PuMgSr2O6 (P21/c) was studied in DFT (r2SCAN), where its energy above hull equals 11 meV/atom, its cohesive energy equals 5.60 eV/atom, its density equals 6.65 g/cm³ and its formation energy with spin-orbit coupling equals -3.115 eV/atom. Pu2LaK3Se6 (C2/m) was studied in r2SCAN+rVV10, where its energy above hull equals 2 meV/atom, its cohesive energy equals 4.47 eV/atom and its density equals 5.50 g/cm³. Within DFT (r2SCAN), GdK2RbF6 (C2/m) is found to have an energy above hull of 54 meV/atom, a cohesive energy of 4.67 eV/atom and a density of 3.53 g/cm³. Au2K4SbAs (Amm2) was studied in r2SCAN+rVV10, where its energy above hull equals 3 meV/atom, its cohesive energy equals 2.74 eV/atom, its density equals 5.02 g/cm³ and its formation energy with spin-orbit coupling equals -0.584 eV/atom. Within DFT (r2SCAN), Rh2Se3O9 (P63/m) is found to have an energy above hull of 13 meV/atom, a cohesive energy of 3.93 eV/atom and a density of 4.88 g/cm³. Au2SiS3 (Cmc21) was studied in r2SCAN+rVV10, where its energy above hull equals 67 meV/atom, its cohesive energy equals 3.95 eV/atom, its density equals 6.43 g/cm³ and its formation energy with spin-orbit coupling equals -0.325 eV/atom. TlFe2Br6 (C2) was studied in r2SCAN+U+rVV10, where its energy above hull equals 94 meV/atom, its density equals 4.27 g/cm³ and its formation energy with spin-orbit coupling equals -0.683 eV/atom. Within DFT (r2SCAN), ThPu2O6 (P-3m1) is found to have an energy above hull of 14 meV/atom, a cohesive energy of 7.04 eV/atom, a density of 11.02 g/cm³ and a formation energy with spin-orbit coupling of -3.756 eV/atom. Within DFT (r2SCAN), SnAgYS4 (Imma) is found to have an energy above hull of 21 meV/atom, a cohesive energy of 4.24 eV/atom, a density of 4.40 g/cm³ and a formation energy with spin-orbit coupling of -1.081 eV/atom. IrNa6O6 (R-3) was studied in DFT (r2SCAN), where its energy above hull equals 0.0 meV/atom, its cohesive energy equals 3.80 eV/atom, its density equals 4.27 g/cm³ and its formation energy with spin-orbit coupling equals -1.454 eV/atom. Within r2SCAN+U, V2H3P4O16 (P1) is found to have an energy above hull of 46 meV/atom and a density of 3.04 g/cm³. Within DFT (r2SCAN), Ba3ZnRu2O9 (P63/mmc) is found to have an energy above hull of 0.0 meV/atom, a cohesive energy of 5.18 eV/atom and a density of 6.66 g/cm³. Within r2SCAN+U+rVV10, VTlSbCl6 (P312) is found to have an energy above hull of 54 meV/atom, a density of 3.70 g/cm³ and a formation energy with spin-orbit coupling of -1.182 eV/atom. In experiments on PuBaO3 (Pm-3m), the density is 8.52 g/cm³ (cubic). Within r2SCAN+U, cubic perovskite PuBaO3 is found to have an energy above hull of 43 meV/atom and a density of 8.28 g/cm³. Within r2SCAN+U+rVV10, MoTlBr5 (P-1) is found to have an energy above hull of 90 meV/atom, a density of 5.51 g/cm³ and a formation energy with spin-orbit coupling of -0.700 eV/atom. Tl2Pd3P4O14 (Imma) was studied in DFT (r2SCAN), where its energy above hull equals 0.0 meV/atom, its cohesive energy equals 4.76 eV/atom, its density equals 5.05 g/cm³ and its formation energy with spin-orbit coupling equals -1.711 eV/atom. Experimentally, ZrF4·3H2O (P-1) has a density of 2.792 g/cm³ (single crystal). Within r2SCAN+rVV10, ZrF4·3H2O (P-1) is found to have an energy above hull of 0.0 meV/atom, a cohesive energy of 4.45 eV/atom and a density of 2.94 g/cm³. Within r2SCAN+rVV10, Cs2Te3 (Cmc21) is found to have an energy above hull of 0.0 meV/atom, a cohesive energy of 2.74 eV/atom, a density of 4.83 g/cm³ and a formation energy with spin-orbit coupling of -0.922 eV/atom. CuBiIO6 (C2/c) was studied in DFT (r2SCAN), where its energy above hull equals 6 meV/atom, its cohesive energy equals 3.41 eV/atom, its density equals 7.03 g/cm³ and its formation energy with spin-orbit coupling equals -0.624 eV/atom. NpPbTlCl6 (P-31c) was studied in r2SCAN+rVV10, where its energy above hull equals 90 meV/atom, its cohesive energy equals 3.83 eV/atom, its density equals 4.75 g/cm³ and its formation energy with spin-orbit coupling equals -1.716 eV/atom. Within r2SCAN+rVV10, InSc2Tl3Se6 (C2/m) is found to have an energy above hull of 27 meV/atom, a cohesive energy of 4.03 eV/atom, a density of 6.84 g/cm³ and a formation energy with spin-orbit coupling of -1.130 eV/atom. Within DFT (r2SCAN), BaLaIO6 (P312) is found to have an energy above hull of 93 meV/atom, a cohesive energy of 4.69 eV/atom, a density of 5.16 g/cm³ and a formation energy with spin-orbit coupling of -1.981 eV/atom. Within r2SCAN+rVV10, CsBCl4 (P42/nmc) is found to have an energy above hull of 7 meV/atom, a cohesive energy of 3.70 eV/atom and a density of 2.70 g/cm³. Within DFT (r2SCAN), Sn2FeTe2F2 (P-4m2) is found to have an energy above hull of 217 meV/atom, a cohesive energy of 3.45 eV/atom and a density of 6.11 g/cm³.